Au2Sc3Zn4 (C2/m, no. 12) / r2SCAN meta-GGA / resistivity–mean free path product along the worst axis: 20.7 ×10⁻¹⁶ Ω m²
La5PdZn4 (P4/mmm, no. 123) / r2SCAN meta-GGA / resistivity–mean free path product along the worst axis: 23.4 ×10⁻¹⁶ Ω m²
Al3RuY2 (R-3m, no. 166) / r2SCAN meta-GGA / resistivity–mean free path product along the worst axis: 14.0 ×10⁻¹⁶ Ω m²
Ga9Sc2Zn (P4/mmm, no. 123) / r2SCAN meta-GGA / resistivity–mean free path product along the worst axis: 12.1 ×10⁻¹⁶ Ω m²
Pd6SbSiSr2 (C2/m, no. 12) / r2SCAN meta-GGA / resistivity–mean free path product along the worst axis: 39.4 ×10⁻¹⁶ Ω m²
B2Ru5WY2 (P4/mbm, no. 127) / r2SCAN meta-GGA / resistivity–mean free path product along the worst axis: 23.8 ×10⁻¹⁶ Ω m²
Mg2Pd3Bi2 (R3m) / r2SCAN meta-GGA / resistivity–mean free path product along the worst axis: 15.2 ×10⁻¹⁶ Ω m²
BaNi2Si2 (I4/mmm) / r2SCAN meta-GGA / resistivity–mean free path product along the worst axis: 26.6 ×10⁻¹⁶ Ω m²
Mg2Pt2RhY3Zn (Amm2, no. 38) / r2SCAN meta-GGA / resistivity–mean free path product along the worst axis: 30.9 ×10⁻¹⁶ Ω m²
Mn5TaV4 (P4/mmm, no. 123) / r2SCAN meta-GGA / resistivity–mean free path product along the worst axis: 83.4 ×10⁻¹⁶ Ω m²
Ca2Cu4GeSi3 (P-4m2) / r2SCAN meta-GGA / resistivity–mean free path product along the worst axis: 15.2 ×10⁻¹⁶ Ω m²
Al9CaLa2 (R-3m, no. 166) / r2SCAN meta-GGA / resistivity–mean free path product along the worst axis: 22.8 ×10⁻¹⁶ Ω m²
Ba2Rh2Sb (C2/c) / r²SCAN+rVV10 / resistivity–mean free path product along the worst axis: 112 ×10⁻¹⁶ Ω m²
AuCZr3 (Cmcm, no. 63) / r2SCAN meta-GGA / resistivity–mean free path product along the worst axis: 28.5 ×10⁻¹⁶ Ω m²
Ag3Ba2InZn4 (P-4m2, no. 115) / r2SCAN meta-GGA / resistivity–mean free path product along the worst axis: 30.7 ×10⁻¹⁶ Ω m²
TiVZn (P21/m, no. 11) / r2SCAN meta-GGA / resistivity–mean free path product along the worst axis: 60.3 ×10⁻¹⁶ Ω m²